Computed values

KReOBr₄ (space group C2/m, No. 12) / r2SCAN+rVV10 / density of states at the Fermi level with spin-orbit coupling: 0.08 per eV per atom
AgHgBr₂Cl (space group P2₁/m, No. 11) / r2SCAN+rVV10 / E above hull: 56 meV/atom / atomization energy per atom: 2.18 eV atom⁻¹ / calculated density: 6.06 g/cm³ / energy of formation including the spin-orbit interaction: -0.532 eV atom⁻¹
ZnNi₃B₄O₁₀ (space group P1, No. 1) / r2SCAN+U / electron effective mass along [100]: 5.0 mₑ
Mg₂ZnAs₂ (space group P3m1, No. 156) / DFT (PBEsol) / enthalpy of formation: -0.5 eV atom⁻¹
C₆H₁₀S₂ (space group P2₁/c, No. 14) / r2SCAN+rVV10 / volume per atom: 10 Å³ per atom
FrKTe4 (space group P4/mmm) / r2SCAN+rVV10 / enthalpy of formation: -0.7 eV atom⁻¹
B2 CaO / hybrid DFT (HSE06) / ion-clamped dielectric constant: 3.85 / refractive index: 1.96 / refractive index anisotropy (Δn): 0.000 / below-gap reflectance: 0.106 / α_el: 2.85 Å³ per formula unit [observed: CaO (Fm-3m): electronic permittivity 3.4 (from n squared); CaO (cubic, Fm-3m): refractive index 1.8396 (single crystal, at 589 nm, 298 K)]
ScCu3Al2 (space group P-3m1), (10-13) surface / DFT (r2SCAN) / electron work function: 4.0 eV
Sc₂GeTe (space group P6₃/mmc, No. 194) / WC / calculated E_gap: 0.0 eV
BaUBr₆ (space group Cc, No. 9) / r2SCAN+rVV10 shifted to the HSE06 gap / n at 589 nm along the indicatrix axis 31° from the crystallographic c axis: 1.80 / refractive index at 589 nm in a direction 19° from the a axis: 1.83 / refractive index n_b at 589 nm: 1.84
KAgZrTe₃ (space group P2₁/m, No. 11) / r2SCAN+rVV10 / EFG tensor eigenvalue V_zz for Zr: -4.18 ×10²¹ V/m² / EFG asymmetry parameter η at the Zr site: 0.21 / magnitude of e²qQ/h at the Zr site: 17.8 MHz / maximum zirconium nuclear quadrupole resonance (NQR) frequency: 5.29 MHz
Tl5Br2Cl3 (space group C2/m) / r2SCAN+rVV10 shifted to the HSE06 gap / direct absorption onset at α = 1 μm⁻¹: 2.96 eV / calculated onset energy in excess of the band gap E_g: 0.14 eV / direct absorption onset at α = 10 μm⁻¹: 3.69 eV / direct optical absorption coefficient α at λ = 589 nm: 0.00 per μm / photovoltaic efficiency limit of a 0.5 μm film from direct optical transitions: 4.7 %
Na₂BiNpSe₄ (space group P2/m, No. 10) / r2SCAN+rVV10 / NN Np–Se separation: 2.94 Å / NN Bi–Se separation: 2.95 Å / NN Na–Se separation: 3.02 Å
Co2MnSi (space group P4/mmm) / DFT (r2SCAN) / ⟨q_Bader⟩(Co): -0.39 e / ⟨q_Bader⟩(Mn): 0.59 e / ⟨q_Bader⟩(Si): 0.20 e
Mg₂SnSiP₄ (space group I4̄, No. 82) / DFT (r2SCAN) / elastic constant C11: 106 GPa / elastic constant C12: 51.1 GPa / elastic constant C13: 57.7 GPa / elastic constant C33: 88.0 GPa / elastic constant C44: 47.6 GPa / elastic constant C66: 40.6 GPa
SnPbGe₂ (space group Pmc2₁, No. 26), biaxially strained by -0.8% in the (001) plane / r2SCAN+rVV10 / density of states within about 0.2 eV of the Fermi energy: 0.070 states/eV per atom / E(ε) − E(0): 1.433 meV/atom / direction-averaged in-plane stress σ_ip (positive for tension): -0.962 GPa
K2Ta2O3F6 (space group Pnma) / r2SCAN shifted to the HSE06 gap / direct absorption onset at α = 1 μm⁻¹: 5.62 eV / calculated onset energy in excess of the band gap E_g: 0.00 eV / direct absorption onset at α = 10 μm⁻¹: 5.62 eV / direct optical absorption coefficient α at λ = 589 nm: 0.00 per μm / photovoltaic efficiency limit of a 0.5 μm film from direct optical transitions: 0.0 %
Li₂VO₂ (space group P3̄m1, No. 164) / r2SCAN+U / shear elastic modulus: 87 GPa / Young's modulus of elasticity: 211 GPa
monoclinic Co₄Al₁₃ (space group C2/m, No. 12) / DFT (r2SCAN) / density of states at the Fermi level: 0.31 per eV per atom
ZrNiRhPt (space group Pmmm, No. 47) / r2SCAN + SOC / spin-only magnetisation: 0.12 T
Cu₄AuZn₄ (space group I4/mmm, No. 139) / DFT (r2SCAN) / wavelength of the reflectance dip: 540 nm / minimum reflectance of the dip: 56 %
Nb₃SiC (space group Cmcm, No. 63) / DFT (r2SCAN) / volume per atom: 14 Å³ per atom
VFeCoGa (space group F-43m), +0.8% biaxial strain in the (001) plane / DFT (r2SCAN) (remark: doubtful) / density of states within about 0.2 eV of the Fermi energy: 0.614 states/eV per atom / Fermi velocity averaged over the Fermi surface: 2.027 10⁵ m/s / spin polarization near E_F: 55.14 % / largest local spin magnetic moment μ_spin: 1.160 Bohr magnetons / E(ε) − E(0): 0.752 meV/atom / direction-averaged in-plane stress σ_ip (positive for tension): 1.147 GPa
Tl2BaTe2 (space group P-3m1) / r2SCAN+rVV10 / net spin moment: 0.0 μB per atom
SnPbTi2O6 (space group I4mm) / DFT (PBEsol) (remark: doubtful: two programs disagree under PBEsol) / mean coefficient of linear thermal expansion at T = 300 K: 6.592 10⁻⁶/K / thermodynamic Grüneisen parameter γ_th at 300 K: 0.312
α-MnO₂(210) surface / r2SCAN+U / surface formation energy: 1.1 J/m^2
BaMgPt₂O₆(0001) surface (space group P3̄1m, No. 162) / DFT (r2SCAN) / surface ionization potential: 2.3 eV
Sc₄RhIn (space group P4/mmm, No. 123) / DFT (r2SCAN) (remark: without LO-TO splitting) / highest-frequency Γ mode without LO–TO splitting: 270 cm⁻¹
Tl₂AgAl₃F₁₂ (space group R3̄m, No. 166) / DFT (r2SCAN) / number of 6s electrons per thallium atom in filled states: 1.9 / centroid of the occupied Tl 6s PDOS (E_VBM = 0): -2.62 eV / number of 6p electrons per thallium atom in filled states: 0.4 / centroid of the occupied Tl 6p PDOS (E_VBM = 0): -4.10 eV / number of 4d electrons per silver atom in filled states: 10 / centroid of the occupied Ag 4d PDOS (E_VBM = 0): -0.52 eV
Ti₅Mn₄In (space group P4/mmm, No. 123) / r2SCAN + SOC / spin-only magnetisation: 0.17 T
PbSiAs₂ (space group I4̄2d, No. 122) / DFT-LDA / enthalpy of formation: 0.1 eV atom⁻¹
LaAu2Si2 (space group I4/mmm) / PBEsol+SOC / calculated E_gap: 0.0 eV